formula, space group, system, method, result
B₂CsNbO₆, No. 31, B interstitial, DFT-HSE06, transition level below conduction band (+3/+2) 1.51 eV
MoO₃ (molybdic anhydride), No. 176, "N incorporated on the O sublattice, 6h site at (0.5, 0.42, 0.25)", r2SCAN with HSE06 band edges, transition level below conduction band (+3/+2) 3.69 eV; transition level above valence band (+2/+1) 1.48 eV; transition level below conduction band (+2/+1) 2.84 eV; transition level above valence band (+1/-1) 2.23 eV; transition level below conduction band (+1/-1) 2.10 eV